P42/mnm MoO2(100) on Pnma SrCO3(100) by r²SCAN+rVV10 => shortest distance across 2.13 Å, interface dipole 2.50 eV
VW2Ir3 [No. 47] by r2SCAN => permittivity at 633 nm (ε1) 8.0, permittivity at 633 nm (ε2) 28
ZrPtNiZn [I-4m2] by HSEsol (remark: without LO-TO splitting) => highest zone-center phonon frequency 211 cm⁻¹
Mg2GeO4 [No. 62], O interstitial by r²SCAN with HSE06 band edges => zero phonon line (hole capture at charge -2) 3.65 eV, relaxation energy (hole capture at charge -2) 1.43 eV, mean phonon energy (hole capture at charge -2) 49 meV, lower bound on the Huang Rhys factor (hole capture at charge -2) 29.3, classical barrier to nonradiative capture (hole capture at charge -2) 0.86 eV, emission peak if radiative (hole capture at charge -2) 2.22 eV
Rh(001)/Ga2O3(11−20) (corundum type) stack by r²SCAN+rVV10 => spacing 1.68 Å
Ge3Te2Se [No. 164] by HSE06 => calculated least direct gap 0.50 eV, calculated band gap with spin-orbit coupling 0.35 eV
Tl5AgI6 [No. 12] by r²SCAN+rVV10 => band centre from the valence band top (filled shells, I 5p) -1.78 eV
Eu2Pt2O7 [Fd-3m] by r2SCAN => elastic constant (C11) 299 GPa, elastic constant (C12) 143 GPa, elastic constant (C44) 97.5 GPa
Y4TeSeS2 [P2/m] by r2SCAN => resistivity times mean free path along worst axis 86.8 ×10⁻¹⁶ Ω m²
Rb2ZnF5 [No. 123] by r2SCAN => electron density of states mass 32 m_e, effective density of conduction states at 300 K 4.5e+21 per cm³, hole mass 2.3 m_e, hole density of states mass 5.5 m_e, effective density of valence states at 300 K 3.3e+20 per cm³, distance to the next valence band of its spin 0.73 eV
Ag2Au [No. 139] by r2SCAN => electrons per atom (filled shells, Ag 4d) 9.9, band centre from the Fermi level (filled shells, Ag 4d) -4.72 eV, electrons per atom (filled shells, Au 5d) 9.8, band centre from the Fermi level (filled shells, Au 5d) -4.36 eV
SnNb3S6 [No. 182] by r²SCAN + spin-orbit coupling (remark: The undoped crystal's own electrons and holes change the coefficient by 10 μV/K or more up to 10²¹ per cm³ at 300 K, up to 10²¹ at 600 K and up to 10²¹ at 900 K, and the second set's often at heavier doping and lower temperature too. Those values hang on the overlap, and on giving electrons and holes the same relaxation time. r2SCAN can close a real gap. HSE06 gives these bands no gap) => undoped Seebeck coefficient with scattering by density of states (300 K) 3 μV/K, undoped Seebeck coefficient with scattering by density of states (600 K) 3 μV/K, undoped Seebeck coefficient with scattering by density of states (900 K) -3 μV/K